Simulation summary

Q: What does HSE06 + spin-orbit coupling give for holes in IO2F (P212121)?
A: The thermopower at room temperature for a doping level of 1e+18 cm⁻³ is 659 μV K⁻¹, the thermopower at room temperature for a doping level of 1e+19 cm⁻³ is 461 μV K⁻¹, the thermopower at room temperature for a doping level of 1e+20 cm⁻³ is 270 μV K⁻¹ and the thermopower at room temperature for a doping level of 1e+21 cm⁻³ is 103 μV K⁻¹.

Q: What does HSE06 + spin-orbit coupling give for holes in Ca2RhTaO6 (P21/c)?
A: The thermopower at room temperature for a doping level of 1e+18 cm⁻³ is 715 μV K⁻¹, the thermopower at room temperature for a doping level of 1e+19 cm⁻³ is 517 μV K⁻¹, the thermopower at room temperature for a doping level of 1e+20 cm⁻³ is 323 μV K⁻¹ and the thermopower at room temperature for a doping level of 1e+21 cm⁻³ is 155 μV K⁻¹.

Q: What does r2SCAN + spin-orbit coupling give for electrons in HgCdS2 (Pmn21) (remark: The undoped crystal's own electrons and holes change the coefficient by 10 μV/K or more up to 10¹⁸ per cm³ at 900 K, and the second set's often at heavier doping and lower temperature too. Those values hang on the gap, and on giving electrons and holes the same relaxation time. r2SCAN usually makes a gap too narrow. HSE06 gives these bands a gap of 1.25 eV)?
A: The thermopower at room temperature for a doping level of 1e+18 cm⁻³ is -196 μV K⁻¹ and the thermopower at room temperature for a doping level of 1e+19 cm⁻³ is -65 μV K⁻¹.

Q: What does HSE06 + spin-orbit coupling give for n-type conduction in rhombohedral ordered Mg0.5Cd0.5Te0.5Se0.5 (R3m)?
A: The thermopower at room temperature for a doping level of 1e+18 cm⁻³ is -263 μV K⁻¹, the thermopower at room temperature for a doping level of 1e+19 cm⁻³ is -100 μV K⁻¹ and the thermopower at room temperature for a doping level of 1e+20 cm⁻³ is -27 μV K⁻¹.

Task: estimate the r2SCAN + spin-orbit coupling result for electrons in IrBr3 (C2/m).
Answer: thermopower at room temperature for a doping level of 1e+18 cm⁻³ -659 μV K⁻¹, thermopower at room temperature for a doping level of 1e+19 cm⁻³ -462 μV K⁻¹, thermopower at room temperature for a doping level of 1e+20 cm⁻³ -276 μV K⁻¹ and thermopower at room temperature for a doping level of 1e+21 cm⁻³ -131 μV K⁻¹

Q: What does r2SCAN + spin-orbit coupling give for mobile holes (h⁺) in tetragonal Cs2HgO2 (I4/mmm)?
A: The thermopower at room temperature for a doping level of 1e+18 cm⁻³ is 706 μV K⁻¹, the thermopower at room temperature for a doping level of 1e+19 cm⁻³ is 508 μV K⁻¹, the thermopower at room temperature for a doping level of 1e+20 cm⁻³ is 313 μV K⁻¹ and the thermopower at room temperature for a doping level of 1e+21 cm⁻³ is 139 μV K⁻¹.

Task: estimate the r2SCAN + spin-orbit coupling result for holes in Rh2Se3 (Pbcn) (remark: The undoped crystal's own electrons and holes change the coefficient by 10 μV/K or more up to 10²⁰ per cm³ at 300 K, up to 10²⁰ at 600 K and up to 10²¹ at 900 K, and the second set's often at heavier doping and lower temperature too. Those values, of which some even have their sign reversed, hang on the overlap, and on giving electrons and holes the same relaxation time. r2SCAN can close a real gap. HSE06 gives these bands a gap of 0.20 eV).
Answer: thermopower at room temperature for a doping level of 1e+18 cm⁻³ -14 μV K⁻¹, thermopower at room temperature for a doping level of 1e+19 cm⁻³ -12 μV K⁻¹, thermopower at room temperature for a doping level of 1e+20 cm⁻³ 14 μV K⁻¹ and thermopower at room temperature for a doping level of 1e+21 cm⁻³ 53 μV K⁻¹

Task: estimate the HSE06 result for electrons in HoMgIn (P-62m).
Answer: thermopower at room temperature for a doping level of 1e+18 cm⁻³ -12 μV K⁻¹, thermopower at room temperature for a doping level of 1e+19 cm⁻³ -12 μV K⁻¹, thermopower at room temperature for a doping level of 1e+20 cm⁻³ -11 μV K⁻¹ and thermopower at room temperature for a doping level of 1e+21 cm⁻³ -11 μV K⁻¹

Task: estimate the r2SCAN + spin-orbit coupling result for mobile holes (h⁺) in tetragonal F6HoNaRb2 (I4/m) (remark: The holes are so heavy that they may hop rather than move in bands, which the calculation assumes).
Answer: thermopower at room temperature for a doping level of 1e+18 cm⁻³ 845 μV K⁻¹, thermopower at room temperature for a doping level of 1e+19 cm⁻³ 647 μV K⁻¹, thermopower at room temperature for a doping level of 1e+20 cm⁻³ 448 μV K⁻¹ and thermopower at room temperature for a doping level of 1e+21 cm⁻³ 248 μV K⁻¹

Q: What does HSE06 + spin-orbit coupling give for mobile holes (h⁺) in tetragonal AlGaMgSe4 (I-4)?
A: The thermopower at room temperature for a doping level of 1e+18 cm⁻³ is 558 μV K⁻¹, the thermopower at room temperature for a doping level of 1e+19 cm⁻³ is 364 μV K⁻¹, the thermopower at room temperature for a doping level of 1e+20 cm⁻³ is 192 μV K⁻¹ and the thermopower at room temperature for a doping level of 1e+21 cm⁻³ is 71 μV K⁻¹.

Q: What does r2SCAN + spin-orbit coupling give for n-type conduction in orthorhombic Au2P4Sr (Fddd) (remark: The undoped crystal's own electrons and holes change the coefficient by 10 μV/K or more up to 10¹⁸ per cm³ at 300 K, up to 10²⁰ at 600 K and up to 10²⁰ at 900 K, and the second set's often at heavier doping and lower temperature too. Those values, of which some even have their sign reversed, hang on the gap, and on giving electrons and holes the same relaxation time. r2SCAN usually makes a gap too narrow. HSE06 gives these bands a gap of 0.45 eV)?
A: The thermopower at room temperature for a doping level of 1e+18 cm⁻³ is -261 μV K⁻¹, the thermopower at room temperature for a doping level of 1e+19 cm⁻³ is -262 μV K⁻¹, the thermopower at room temperature for a doping level of 1e+20 cm⁻³ is -133 μV K⁻¹ and the thermopower at room temperature for a doping level of 1e+21 cm⁻³ is -43 μV K⁻¹.

Q: What does HSE06 + spin-orbit coupling give for n-type conduction in tetragonal Al2GeTe4 (I-4)?
A: The thermopower at room temperature for a doping level of 1e+18 cm⁻³ is -485 μV K⁻¹, the thermopower at room temperature for a doping level of 1e+19 cm⁻³ is -290 μV K⁻¹, the thermopower at room temperature for a doping level of 1e+20 cm⁻³ is -119 μV K⁻¹ and the thermopower at room temperature for a doping level of 1e+21 cm⁻³ is -42 μV K⁻¹.

Task: estimate the HSE06 + spin-orbit coupling result for electrons in KMgBO3 (P213).
Answer: thermopower at room temperature for a doping level of 1e+18 cm⁻³ -412 μV K⁻¹, thermopower at room temperature for a doping level of 1e+19 cm⁻³ -221 μV K⁻¹ and thermopower at room temperature for a doping level of 1e+20 cm⁻³ -73 μV K⁻¹

Task: estimate the HSE06 + spin-orbit coupling result for n-type conduction in cubic ordered SrHf0.5Zr0.5O3 (Fm-3m).
Answer: thermopower at room temperature for a doping level of 1e+18 cm⁻³ -492 μV K⁻¹, thermopower at room temperature for a doping level of 1e+19 cm⁻³ -298 μV K⁻¹, thermopower at room temperature for a doping level of 1e+20 cm⁻³ -132 μV K⁻¹ and thermopower at room temperature for a doping level of 1e+21 cm⁻³ -43 μV K⁻¹

Task: estimate the r2SCAN + spin-orbit coupling result for mobile holes (h⁺) in orthorhombic BaCaTe3Zn (Cmcm).
Answer: thermopower at room temperature for a doping level of 1e+18 cm⁻³ 418 μV K⁻¹, thermopower at room temperature for a doping level of 1e+19 cm⁻³ 234 μV K⁻¹, thermopower at room temperature for a doping level of 1e+20 cm⁻³ 112 μV K⁻¹ and thermopower at room temperature for a doping level of 1e+21 cm⁻³ 31 μV K⁻¹

Q: What does r2SCAN + spin-orbit coupling give for mobile holes (h⁺) in paracostibite (CoSSb) (remark: The undoped crystal's own electrons and holes change the coefficient by 10 μV/K or more up to 10¹⁹ per cm³ at 600 K and up to 10²⁰ at 900 K, and the second set's often at heavier doping and lower temperature too. Those values, of which some even have their sign reversed, hang on the gap, and on giving electrons and holes the same relaxation time. r2SCAN usually makes a gap too narrow. HSE06 gives these bands a gap of 1.32 eV)?
A: The thermopower at room temperature for a doping level of 1e+18 cm⁻³ is 651 μV K⁻¹, the thermopower at room temperature for a doping level of 1e+19 cm⁻³ is 453 μV K⁻¹, the thermopower at room temperature for a doping level of 1e+20 cm⁻³ is 259 μV K⁻¹ and the thermopower at room temperature for a doping level of 1e+21 cm⁻³ is 98 μV K⁻¹.